First-principles data

C15 ScNi₂; r2SCAN, Reuss's bound at 300 K; Reuss bulk modulus KR at 300 K (r2SCAN) 148.5 GPa
B₁₈O₂₁N₄ (R32, #155); r2SCAN, Reuss's bound at 300 K; Reuss bulk modulus KR at 300 K (r2SCAN) 0.6 GPa
ScNi₃Si₂ (C2/m, #12); r2SCAN, Reuss's bound at 300 K; Reuss bulk modulus KR at 300 K (r2SCAN) 160.5 GPa
LaRhP (I41md); r2SCAN, Reuss's bound at 300 K; Reuss bulk modulus KR at 300 K (r2SCAN) 118.8 GPa
KNa4Ca4(AsO4)4F (P1); r2SCAN, Reuss's bound at 300 K; Reuss bulk modulus KR at 300 K (r2SCAN) 62.3 GPa